Calculated properties

KLiSrBr4 (P21/m) by r2SCAN+rVV10 → electric field gradient (EFG) Vzz at potassium nuclei -0.85 ×10²¹ V/m², (Vxx − Vyy)/Vzz at the K site 0.79, size of the K NMR quadrupolar coupling CQ 1.24 MHz, maximum potassium nuclear quadrupole resonance (NQR) frequency 0.679 MHz, electric field gradient (EFG) Vzz at lithium nuclei -0.037 ×10²¹ V/m², (Vxx − Vyy)/Vzz at the Li site 0.26
GePO3F (P21/c) by r2SCAN+rVV10 → electric field gradient (EFG) Vzz at fluorine nuclei 17.0 ×10²¹ V/m², (Vxx − Vyy)/Vzz at the F site 0.01
PtBaGeSi2 (I4mm) by DFT-r2SCAN → electric field gradient (EFG) Vzz at barium nuclei 1.84 ×10²¹ V/m², (Vxx − Vyy)/Vzz at the Ba site 0.00, size of the Ba NMR quadrupolar coupling CQ 10.5 MHz, maximum barium nuclear quadrupole resonance (NQR) frequency 5.26 MHz, electric field gradient (EFG) Vzz at germanium nuclei -4.58 ×10²¹ V/m², (Vxx − Vyy)/Vzz at the Ge site 0.00
K2SrMnCl6 (P21/c) by r2SCAN+U+rVV10 → electric field gradient (EFG) Vzz at potassium nuclei -0.91 ×10²¹ V/m², (Vxx − Vyy)/Vzz at the K site 0.39, size of the K NMR quadrupolar coupling CQ 1.32 MHz, maximum potassium nuclear quadrupole resonance (NQR) frequency 0.677 MHz, electric field gradient (EFG) Vzz at strontium nuclei 0.58 ×10²¹ V/m², (Vxx − Vyy)/Vzz at the Sr site 0.80
lithium palladium fluoride LiPdF4 (P21/c) by DFT-r2SCAN → electric field gradient (EFG) Vzz at lithium nuclei 0.027 ×10²¹ V/m², (Vxx − Vyy)/Vzz at the Li site 0.19, size of the Li NMR quadrupolar coupling CQ 0.026 MHz, maximum lithium nuclear quadrupole resonance (NQR) frequency 0.013 MHz
PtCuAg2 intermetallic (Pmm2) by DFT-r2SCAN → electric field gradient (EFG) Vzz at copper nuclei -1.74 ×10²¹ V/m², (Vxx − Vyy)/Vzz at the Cu site 0.83, size of the Cu NMR quadrupolar coupling CQ 9.27 MHz, maximum copper nuclear quadrupole resonance (NQR) frequency 5.14 MHz
MgAc2GeO6 (P4/mmm) by DFT-r2SCAN → electric field gradient (EFG) Vzz at germanium nuclei 12.2 ×10²¹ V/m², (Vxx − Vyy)/Vzz at the Ge site 0.00, size of the Ge NMR quadrupolar coupling CQ 57.6 MHz, maximum germanium nuclear quadrupole resonance (NQR) frequency 9.60 MHz
AuSbTe (C2/c) by r2SCAN+rVV10 → electric field gradient (EFG) Vzz at antimony nuclei -15.4 ×10²¹ V/m², (Vxx − Vyy)/Vzz at the Sb site 0.99, size of the Sb NMR quadrupolar coupling CQ 202 MHz, maximum antimony nuclear quadrupole resonance (NQR) frequency 53.7 MHz, electric field gradient (EFG) Vzz at tellurium nuclei 24.4 ×10²¹ V/m², (Vxx − Vyy)/Vzz at the Te site 0.77
iridium tungsten selenide IrWSe4 (Cm) by r2SCAN+rVV10 → electric field gradient (EFG) Vzz at tungsten nuclei -9.39 ×10²¹ V/m², (Vxx − Vyy)/Vzz at the W site 0.35
NO6Cl (C2/c) by r2SCAN+rVV10 → electric field gradient (EFG) Vzz at nitrogen nuclei 0.34 ×10²¹ V/m², (Vxx − Vyy)/Vzz at the N site 0.59, size of the N NMR quadrupolar coupling CQ 0.167 MHz, maximum nitrogen nuclear quadrupole resonance (NQR) frequency 0.150 MHz, electric field gradient (EFG) Vzz at chlorine nuclei -0.79 ×10²¹ V/m², (Vxx − Vyy)/Vzz at the Cl site 0.44
OsTl2Br4F2 (C2/m) by r2SCAN+rVV10 → electric field gradient (EFG) Vzz at thallium nuclei -4.95 ×10²¹ V/m², (Vxx − Vyy)/Vzz at the Tl site 0.45, electric field gradient (EFG) Vzz at bromine nuclei 35.1 ×10²¹ V/m², (Vxx − Vyy)/Vzz at the Br site 0.08, size of the Br NMR quadrupolar coupling CQ 262 MHz, maximum bromine nuclear quadrupole resonance (NQR) frequency 131 MHz
YRh2Sn4 intermetallic (Pnma) by DFT-r2SCAN → electric field gradient (EFG) Vzz at yttrium nuclei 4.10 ×10²¹ V/m², (Vxx − Vyy)/Vzz at the Y site 0.32
YSc2Cu4Ge4 (Immm) by DFT-r2SCAN → electric field gradient (EFG) Vzz at copper nuclei -1.14 ×10²¹ V/m², (Vxx − Vyy)/Vzz at the Cu site 0.82, size of the Cu NMR quadrupolar coupling CQ 6.08 MHz, maximum copper nuclear quadrupole resonance (NQR) frequency 3.37 MHz
nickel gallium germanide Ni12Ga3Ge (P4/mmm) by DFT-r2SCAN → electric field gradient (EFG) Vzz at germanium nuclei 0.25 ×10²¹ V/m², (Vxx − Vyy)/Vzz at the Ge site 0.00, size of the Ge NMR quadrupolar coupling CQ 1.19 MHz, maximum germanium nuclear quadrupole resonance (NQR) frequency 0.199 MHz
MgFe2Al10 intermetallic (Cmcm) by DFT-r2SCAN → electric field gradient (EFG) Vzz at magnesium nuclei -0.30 ×10²¹ V/m², (Vxx − Vyy)/Vzz at the Mg site 0.86, size of the Mg NMR quadrupolar coupling CQ 1.44 MHz, maximum magnesium nuclear quadrupole resonance (NQR) frequency 0.389 MHz, electric field gradient (EFG) Vzz at iron nuclei -1.10 ×10²¹ V/m², (Vxx − Vyy)/Vzz at the Fe site 0.88
calcium gold aluminum silicide Ca2Au3Al4Si (P-4m2) by DFT-r2SCAN → electric field gradient (EFG) Vzz at calcium nuclei 1.55 ×10²¹ V/m², (Vxx − Vyy)/Vzz at the Ca site 0.40, size of the Ca NMR quadrupolar coupling CQ 1.53 MHz, maximum calcium nuclear quadrupole resonance (NQR) frequency 0.323 MHz, electric field gradient (EFG) Vzz at silicon nuclei -4.05 ×10²¹ V/m², (Vxx − Vyy)/Vzz at the Si site 0.00
Sr3Rh2Sn4 intermetallic (C2/m) by DFT-r2SCAN → electric field gradient (EFG) Vzz at rhodium nuclei 4.46 ×10²¹ V/m², (Vxx − Vyy)/Vzz at the Rh site 0.67
V2O5P (I41/amd) by r2SCAN+U → electric field gradient (EFG) Vzz at vanadium nuclei 4.58 ×10²¹ V/m², (Vxx − Vyy)/Vzz at the V site 0.52, size of the V NMR quadrupolar coupling CQ 5.75 MHz, maximum vanadium nuclear quadrupole resonance (NQR) frequency 1.20 MHz, electric field gradient (EFG) Vzz at phosphorus nuclei 1.12 ×10²¹ V/m², (Vxx − Vyy)/Vzz at the P site 0.00
Mg2Ag3Au2 (C2/m) by DFT-r2SCAN → electric field gradient (EFG) Vzz at magnesium nuclei 0.44 ×10²¹ V/m², (Vxx − Vyy)/Vzz at the Mg site 0.55, size of the Mg NMR quadrupolar coupling CQ 2.11 MHz, maximum magnesium nuclear quadrupole resonance (NQR) frequency 0.602 MHz
rubidium mercury bromide Rb2Hg3Br8 (C2/m) by r2SCAN+rVV10 → electric field gradient (EFG) Vzz at rubidium nuclei 1.14 ×10²¹ V/m², (Vxx − Vyy)/Vzz at the Rb site 0.63, size of the Rb NMR quadrupolar coupling CQ 3.69 MHz, maximum rubidium nuclear quadrupole resonance (NQR) frequency 1.96 MHz
calcium silver aluminum fluoride CaAgAlF6 (P-31c) by DFT-r2SCAN → electric field gradient (EFG) Vzz at aluminum nuclei 0.34 ×10²¹ V/m², (Vxx − Vyy)/Vzz at the Al site 0.00, size of the Al NMR quadrupolar coupling CQ 1.22 MHz, maximum aluminum nuclear quadrupole resonance (NQR) frequency 0.366 MHz, electric field gradient (EFG) Vzz at fluorine nuclei 6.20 ×10²¹ V/m², (Vxx − Vyy)/Vzz at the F site 0.54
CuY2Ge2O8 (Cm) by r2SCAN+U → electric field gradient (EFG) Vzz at copper nuclei -14.1 ×10²¹ V/m², (Vxx − Vyy)/Vzz at the Cu site 0.24, size of the Cu NMR quadrupolar coupling CQ 75.2 MHz, maximum copper nuclear quadrupole resonance (NQR) frequency 37.9 MHz
scandium iron carbide ScFeC (C2/m) by DFT-r2SCAN → electric field gradient (EFG) Vzz at scandium nuclei 2.33 ×10²¹ V/m², (Vxx − Vyy)/Vzz at the Sc site 0.24, size of the Sc NMR quadrupolar coupling CQ 12.4 MHz, maximum scandium nuclear quadrupole resonance (NQR) frequency 2.64 MHz, electric field gradient (EFG) Vzz at iron nuclei -2.71 ×10²¹ V/m², (Vxx − Vyy)/Vzz at the Fe site 0.88
HfFeAl intermetallic (Imma) by DFT-r2SCAN → electric field gradient (EFG) Vzz at aluminum nuclei 1.30 ×10²¹ V/m², (Vxx − Vyy)/Vzz at the Al site 0.80, size of the Al NMR quadrupolar coupling CQ 4.62 MHz, maximum aluminum nuclear quadrupole resonance (NQR) frequency 1.26 MHz